| compound | functional | remark | result |
|---|---|---|---|
| R-3 NaBiO3(0001) on P63/mmc WSe2(0001) | r²SCAN+rVV10 | - | work of separation 0.340 J m-2; shortest interatomic distance across the interface 3.10 Å; interface dipole (ID) -0.352 eV |
| Fm-3m TiN(100) on P63/mmc MnTe(10-10) | r²SCAN+rVV10 | this method failed a lab check: work of separation | work of separation 0.51 J m-2 |
| film of Ca (001) on B-terminated VB2 (0001) | r²SCAN+rVV10 | - | work of separation 2.98 J m-2; work of adhesion (capped at twice the metal surface energy) 1.10 J m-2; angle of contact 0 degrees; interfacial distance 2.05 Å |
| BaHBr (101) covered by hexagonal CdS (10-10) | r²SCAN+rVV10 | - | work of separation 0.428 J m-2; shortest interatomic distance across the interface 1.87 Å; interface dipole (ID) 0.875 eV |
| R-3c IrF3(10-14) on Fm-3m BaTe(100), fit 2 | r²SCAN+rVV10 | - | work of separation 2.16 J m-2; shortest interatomic distance across the interface 2.36 Å; interface dipole (ID) 2.93 eV |
| P63/mmc WB2(0001) on Cmc21 Ge2ON2(010) | r²SCAN+rVV10 | this method failed a lab check: work of separation | work of separation 4.53 J m-2 |
| film of Cu (111) on SrO (110) | r²SCAN+rVV10 | this method failed a lab check: a work of adhesion's change between two substrates | work of separation 1.21 J m-2; work of adhesion (capped at twice the metal surface energy) 1.21 J m-2; angle of contact 110 degrees |
| R-3m Ba3P2O8(0001) on P-3m1 CaMg2N2(0001) | r²SCAN+rVV10 | - | work of separation 0.448 J m-2; shortest interatomic distance across the interface 2.12 Å; interface dipole (ID) -2.32 eV |
| Ge (100) covered by CaHI (001) | r²SCAN+rVV10 | - | work of separation 0.320 J m-2; shortest interatomic distance across the interface 3.80 Å; interface dipole (ID) 0.0874 eV |
| Pnma Ni2Si(100) on Im-3m W(110), fit 3 | r²SCAN+rVV10 | - | work of separation 4.78 J m-2; shortest interatomic distance across the interface 2.31 Å; contact potential Vc -0.424 eV |
| ScN (100) covered by Ag (100) | r²SCAN+rVV10 | this method failed a lab check: work of separation | work of separation 1.01 J m-2 |
| Cu (111) covered by WP2 (111), coincidence cell 2 | r²SCAN+rVV10 | - | work of separation 2.61 J m-2; shortest interatomic distance across the interface 2.18 Å; contact potential Vc -0.378 eV |
| Pm-3m Pd3Sn(100) on Fm-3m Cu(111), fit 3 | r²SCAN+rVV10 | - | work of separation 3.38 J m-2; shortest interatomic distance across the interface 2.41 Å; contact potential Vc 0.0886 eV |
| MoP (10-11) covered by Ni2B (101), coincidence cell 3 | r²SCAN+rVV10 | - | work of separation 3.88 J m-2; shortest interatomic distance across the interface 2.14 Å; contact potential Vc 0.587 eV |
| SrTe (100) covered by Cu (100) | r²SCAN+rVV10 | this method failed a lab check: work of separation | work of separation 1.02 J m-2 |
| NbRh3 (100) covered by Sn (100) | r²SCAN+rVV10 | - | work of separation 3.71 J m-2; shortest interatomic distance across the interface 2.59 Å; contact potential Vc -0.577 eV |